DFT results

Compound & Space group & System & Functional & Remark & Result \\
\hline
ringwoodite (Mg2SiO4) & - & (111) facet, half a plane of Mg termination above 4 O & r2SCAN & - & surface energy σ 2.08 J/m2 \\
fergusonite LaNbO4 & - & substitutional Zr on the La site & r2SCAN with HSE06 band edges & further charges may be stable & ZPL (h⁺ capture at q = 0) 4.31 eV; reorganization energy for hole capture by the q = 0 defect 0.96 eV; ⟨ħω⟩ (h⁺ capture, initial q = 0) 74 meV; Huang–Rhys factor S (lower bound, hole capture, q = 0) 13.1; classical hole capture barrier (q = 0) 2.91 eV; luminescence peak if a centre of charge 0 captures a hole radiatively 3.35 eV \\
monoclinic Ra2UF8 & #12 & - & r2SCAN+U & - & mean Bader basin volume V_Bader of Ra 25.9 Å³; mean Bader basin volume V_Bader of U 16.5 Å³; mean Bader basin volume V_Bader of F 14.3 Å³ \\
monoclinic NdCrOS2 & #12 & - & r2SCAN & - & local magnetic moment on O excluding 4f moments 0.03 Bohr magnetons \\
orthorhombic SrPd2Sn & #62 & - & r2SCAN & - & principal component of the electric field gradient at the strontium site 2.77 ×10²¹ V/m²; Sr-site field-gradient asymmetry parameter 0.53; absolute value of eQV_zz/h at the strontium nucleus 20.4 MHz; highest NQR transition frequency for Sr 3.32 MHz; principal component of the electric field gradient at the palladium site 6.76 ×10²¹ V/m²; Pd-site field-gradient asymmetry parameter 0.86 \\
tetragonal Ba5Sb2O2 & #123 & - & HSE06 with spin–orbit coupling & - & intrinsic Seebeck coefficient along the a axis at 600 K 239 μV/K; intrinsic Seebeck coefficient along the a axis at 900 K 152 μV/K; intrinsic c-axis thermopower at 600 K -408 μV/K; intrinsic c-axis thermopower at 900 K -292 μV/K \\
orthorhombic HfRhPdAg & #47 & - & PBEsol+DMFT & - & computed bandgap energy 0.00 eV \\
monoclinic Bi3InSn2Se8 & #12 & - & r2SCAN+rVV10 shifted to the HSE06 gap & - & computed absorption onset relative to the band gap 0.42 eV; direct absorption edge (α = 10 μm⁻¹) 1.77 eV; direct optical absorption coefficient α at λ = 589 nm 30 per μm; ideal PCE at 0.5 μm absorber thickness (direct transitions only) 16.5 % \\
cubic GaSb & - & +1.6% (111) biaxial strain & r2SCAN & - & strain energy E_s 5.505 meV/atom; half-trace of the in-plane stress tensor (compression negative) 1.841 GPa \\
trigonal YInSe3 & #156 & T/K = 600 & r2SCAN+rVV10 & - & median v_g of heat-carrying phonons along the κ_max direction 1.5 km s⁻¹; median heat-carrier lifetime in the most thermally conductive direction 9.2 ps \\
monoclinic Sc2Co2Si & #12 & - & r2SCAN & - & average DOS within approximately ±0.4 eV of the Fermi level 0.873 states/eV per atom \\
orthorhombic Au2Cd3 & #63 & - & r2SCAN & - & magnetization M 0.00 μB per atom \\
chalcopyrite CuBSe2 & I-42d & Cu 2p core level, reference: copper, in space group 225 & r2SCAN & - & core-level-to-VBM binding energy difference 932.71 eV; XPS binding energy shift 0.01 eV; ΔBE (initial-state contribution) -1.07 eV; core-hole screening contribution to the binding energy shift 1.07 eV \\
P6222 CrSi2(10-10) on P42/mnm TiO2(110) & - & - & r2SCAN+rVV10 & - & shortest film–substrate distance 1.71 Å \\
monoclinic Pt2SiGe2 & #8 & - & r2SCAN & - & wavenumber of the lowest-lying optical phonon at the Brillouin zone centre (negative if imaginary) 47.02 cm⁻¹ \\
tetragonal MgNiRh2 & #123 & - & r2SCAN & - & interband ε_2 averaged over 800–2500 nm 68 \\
rhombohedral Ca2MnCl6 & #148 & - & HSE06 & - & maximum atom-resolved spin moment 4.507 Bohr magnetons \\
monoclinic BaWO4 & #11 & - & LDA & - & computed widest band gap in the vicinity of the Fermi level 2.335 eV; computed HOMO-LUMO gap 2.335 eV \\
tetragonal Ir2TaGa & #139 & - & r2SCAN & - & volume per atom 15.0 Å³/atom \\
huntite-type LaFe3(BO3)4 (10-11) surface & - & O termination above O and Fe, from the bulk band edges & r2SCAN+U & - & surface ionisation energy 7.27 eV \\
tetragonal Sr4AuIn3 & #123 & - & r2SCAN & - & Bader partial charge averaged over Sr sites 1.29 e; Bader partial charge averaged over Au sites -1.46 e; Bader partial charge averaged over In sites -1.24 e \\
monoclinic Cs2PuO2Cl4 & #12 & - & r2SCAN+rVV10 & - & hull distance 0.0 meV/atom; cohesive energy E_c 4.18 eV atom⁻¹; mass per unit volume 4.47 g/cm^3; formation energy with SOC -2.415 eV atom⁻¹ \\
PtTe2 monolayer in contact with Cu(110) & - & - & r2SCAN+rVV10 & - & rigid work of separation 1.34 J/m2; interfacial separation d_int 2.40 Å; contact work function 4.48 eV \\
rhombohedral La2NiCoO6 & #148 & T/K = 300 & r2SCAN+U & - & phononic part of the thermal conductivity for heat flow along the crystallographic a axis 3.0 W/m·K; κ_L,b 3.0 W/m·K; κ_L along c 3.4 W/m·K \\
Cs3Rb(O2)4 & I-42m & - & r2SCAN+rVV10 & - & occupation n_5p per Cs atom 5.9; mean energy of the filled cesium 5p states measured from the valence band edge -8.10 eV; occupation n_4p per Rb atom 6.0; mean energy of the filled rubidium 4p states measured from the valence band edge -11.11 eV; occupation n_2p per O atom 4.3; mean energy of the filled oxygen 2p states measured from the valence band edge -4.31 eV \\
rhombohedral CaNi(CO3)2 (0001) surface & #148 & half a plane of Ni termination above CO3, from the bulk band edges & HSE06 & - & surface ionisation energy 7.56 eV \\
Nb4AlC3 MAX phase & - & - & HSE06 with spin–orbit coupling & - & σ_aa/τ at zero doping and T = 300 K 270 ×10¹⁸ per Ω m s; σ_aa/τ at zero doping and T = 600 K 270 ×10¹⁸ per Ω m s; σ_aa/τ at zero doping and T = 900 K 270 ×10¹⁸ per Ω m s \\
tetragonal Ba2MnNbO6 & #139 & - & r2SCAN+U shifted to the HSE06 gap & - & computed absorption onset relative to the band gap 0.46 eV; direct absorption edge (α = 10 μm⁻¹) 4.58 eV; direct optical absorption coefficient α at λ = 589 nm 0.00 per μm; ideal PCE at 0.5 μm absorber thickness (direct transitions only) 4.5 % \\
tetragonal FrMg4Sb3 & #123 & - & r2SCAN+rVV10 & - & mean Bader basin volume V_Bader of Fr 45.6 Å³; mean Bader basin volume V_Bader of Mg 7.9 Å³; mean Bader basin volume V_Bader of Sb 59.9 Å³ \\
NbV2Al & Fm-3m & - & r2SCAN & - & electron effective mass m_n* (density of states) 2.7 mₑ; effective conduction band density of states (300 K) 1.1e+20 per cm³; energy difference from the first conduction band to the next with the same spin 0.72 eV; hole effective mass 1.2 mₑ; m_dh* 11 mₑ; N_V (300 K) 8.9e+20 per cm³ \\
orthorhombic ordered CdTe0.25Se0.75 & #25 & - & r2SCAN+rVV10 & - & m_e* 0.10 mₑ \\
hexagonal Mg3PtAl3Ge2 & #189 & - & HSE06 & - & c33 146.0 GPa; c44 49.70 GPa; polycrystalline Poisson's ratio ν (Hill average) 0.260; polycrystalline P-wave velocity 5.456 km s⁻¹; shear sound speed (polycrystalline) 3.109 km s⁻¹; Debye temperature from elastic constants 395.8 K \\